1. scandium copper germanide (ScCuGe) (P-62m, #189): r²SCAN K0 114 GPa
2. Y6In3O2 (I4/mmm): rMS-RPBEl formation energy -1.32 eV per atom
3. MgTiV(PO4)3 (Cc): r2SCAN+U band-gap shift per unit pressure -8.2 meV/GPa, calculated band gap volume deformation potential 1.12 eV, calculated logarithmic volume derivative of the minimum direct bandgap 1.16 eV, logarithmic volume derivative of the magnetic moment 0.07, bulk modulus −V(∂P/∂V) 137 GPa
4. copper arsenide (Cu6As) (R-3m, #166): r²SCAN electric field gradient Vzz at As 1.76 ×10²¹ V/m², arsenic electric field gradient (EFG) asymmetry parameter 0.00, magnitude of the As quadrupole coupling constant 13.3 MHz, max. NQR freq. (As) 6.63 MHz
5. SrTa2O6 (C2/m): HSE06 lattice parameter a 10.02 Å, b 3.865 Å, cell length c 7.585 Å, theoretical density 6.814 g/cm³, mean nearest-neighbour (NN) spacing 1.946 Å, β (conventional cell) 115.1 deg
6. α-oxovanadium(IV) sulfate: r2SCAN+U+rVV10 in-plane electron effective mass m*ab 3.5 m₀, effective electron mass in the c direction 1.1 m₀
7. HfSi/Si (111) Schottky junction, with Se segregation: r2SCAN with HSE06 band edges (remark: this method failed its lab check) φBn 0.33 eV, φBp 0.79 eV
8. (0001)-oriented κ-Zr9Mo4B surface: r²SCAN work function Φ 3.33 eV
9. AgZnInTe3 (Cm), holes: HSE06 with spin–orbit coupling (PF/τ)_max (300 K) 6.0 ×10¹⁰ W/(m K² s), (PF/τ)_max (600 K) 18 ×10¹⁰ W/(m K² s), (PF/τ)_max (900 K) 30 ×10¹⁰ W/(m K² s)
10. magnesium silicide (MgSi) (Cmcm, #63): r²SCAN (remark: elastically unstable) stiffness coefficient c44 12.1 GPa, stiffness coefficient c55 4.1 GPa, stiffness coefficient c66 -2.0 GPa
11. La2Ir2Ni intermetallic (Immm, #71), (001) biaxial strain, ε = +3%: r²SCAN lowest Γ-point phonon frequency excluding acoustic modes (imaginary reported as negative) 60.53 cm⁻¹
12. amorphous Si0.69Ca0.25Zr0.06O1.75: r2SCAN with HSE06's shift (remark: a learned potential made the glass) calculated Tauc gap 5.921 eV, n (λ = 633 nm) 1.597
13. CuAu6In intermetallic (P4/mmm, #123): r²SCAN Re εr at 633 nm wavelength -9.0, Im(ε) at 633 nm 3.9
14. Ba2CuAg intermetallic (R3m, #160): PBEsol bulk resistivity × MFP, directional mean 28.31 10⁻¹⁶ Ω m², product of resistivity and electron mean free path in the ab plane 25.57 10⁻¹⁶ Ω m², ρλ product along [001] 36.03 10⁻¹⁶ Ω m², Poisson's ratio (Hill) 0.303, vL (polycrystal) 2.395 km/s, transverse elastic wave velocity in the polycrystal 1.274 km/s
15. SrZn2 intermetallic (Imma, #74): r²SCAN shear elastic modulus 15.9 GPa, elastic modulus (E) 42.1 GPa, Poisson ratio 0.32, theoretical density 5.18 g/cm³, bulk modulus −V(∂P/∂V) 39.3 GPa, elastic anisotropy (universal index) 1.4
16. PbLaO2Cl (I4mm, #107): r2SCAN+rVV10 (remark: with spin-orbit coupling) decomposition energy ΔEd (compound minus competing phases) 41 meV per atom